Simulation summary

Task: estimate the PBEsol+SOC result for D019 WIr3 (P63/mmc).
Answer: r.m.s. band velocity at the Fermi level 0.46 ×10⁶ m/s, logarithmic average phonon frequency ω$_{log}$ 19 meV, ħω̄_2 20 meV, electron-phonon coupling constant λ times mean square phonon energy 140 meV², λ-weighted median phonon energy 19 meV and maximum phonon energy 27 meV

Q: What does r2SCAN give for CuAu-type InMg?
A: The r.m.s. band velocity at the Fermi level is 1.49 ×10⁶ m/s, the logarithmic average phonon frequency ω$_{log}$ is 11 meV, the ħω̄_2 is 14 meV, the electron-phonon coupling constant λ times mean square phonon energy is 98 meV², the λ-weighted median phonon energy is 9.8 meV and the maximum phonon energy is 28 meV.